Calculated properties

Task: estimate the r2SCAN+rVV10 result for AmBr2S2 [C2/m, #12].
Answer: magnitude of the Am spin magnetic moment with spin-orbit coupling 5.51 Bohr magnetons and magnitude of the S spin magnetic moment with spin-orbit coupling 0.19 Bohr magnetons

Q: What does r2SCAN+rVV10 with HSE06 band edges give for Co (0001) bonded to GaN (10−10)?
A: The φ_Bn is 1.35 eV.

Task: estimate the r²SCAN result for Au3O2(CO3)2 [P21/c].
Answer: effective mass of electrons 3.20 m_0

Q: What does r²SCAN give for YZr2Ga2 [P4/mbm]?
A: The DOS at the Fermi level is 0.79 per eV per atom.

Task: estimate the r²SCAN result for B2Co9Si4(100) surface [I-42m, #121] (top layer 2 Co, then 2 Si).
Answer: scalar surface stress ½ Tr f (positive if tensile) 2.1 N/m

Q: What does r²SCAN give for ordered PbGe0.5Si0.5 [I212121, #24]?
A: The computed bandgap energy is 0.00 eV.

Q: What does HSE06+D3(BJ) give for AsC2Cl4N3 [Cmcm, #63] (on the lattice of C2Cl4N3P)?
A: The computed bandgap energy is 4.20 eV.

Task: estimate the r2SCAN+U result for HfGeVO6 [P42nm].
Answer: first-neighbor distance r(Ge–O) 1.89 Å, first-neighbor distance r(V–O) 1.92 Å and first-neighbor distance r(Hf–O) 2.04 Å

Q: What does r²SCAN give for BeP2 [C2/c, #15]?
A: The Fröhlich coupling constant α for holes is 0.029, the polaronic binding energy of a hole is 2.1 meV, the hole-polaron mass m_pol is 0.37 m_0 and the average LO phonon energy is 72 meV.

Q: What does LDA give for TiInCl6 [R-3]?
A: The elastic stiffness c33 is 73.36 GPa, the elastic stiffness c44 is 30.17 GPa, the ν_H is 0.254, the polycrystalline P-wave velocity is 4.469 km/s, the v_t (polycrystal) is 2.567 km/s and the Debye temperature Θ_D from the average sound velocity is 304.3 K.

Task: estimate the HSE06 result for Na4O8Sc3V [R-3m, #166].
Answer: max abs(m) in V atomic spheres 1.58 Bohr magnetons

Q: What does r²SCAN give for Cu3Zn2 [R-3m, #166]?
A: The Cu 3d electron count per atom (filled states) is 9.8, the barycentre of the filled part of the Cu 3d band referenced to the Fermi energy is -3.17 eV, the Zn 3d electron count per atom (filled states) is 10 and the barycentre of the filled part of the Zn 3d band referenced to the Fermi energy is -7.98 eV.

Task: estimate the r2SCAN+rVV10 shifted to the HSE06 gap result for At6Cs2Te [Fm-3m, #225].
Answer: refractive index n (λ → ∞) 2.88, clamped-ion dielectric permittivity ε(∞) 8.32, index of refraction at 589 nm 3.65, threshold energy for direct absorption of 1 per micrometer 1.49 eV, computed optical absorption onset relative to E_g 0.35 eV and threshold energy for direct absorption of 10 per micrometer 1.67 eV

Q: What does r2SCAN shifted to the HSE06 gap give for CuNa4O6Te [C2/c, #15]?
A: The refractive index at 589 nm in a direction 14° from the a axis is 1.75, the n (E ∥ b, λ = 589 nm) is 1.79 and the principal index of refraction at λ = 589 nm with vibration direction 29° from c is 1.88.

Q: What does HSE06 give for As3Ba5H [P63/mcm, #193]?
A: The computed minimum direct band gap is 1.11 eV and the computed fundamental gap including spin–orbit effects is 1.10 eV.

Q: What does PBEsol give for TiSiC2 [P63mc]?
A: The frequency of the lowest Γ-point optical mode (negative values denote imaginary frequencies) is 103.4 1/cm.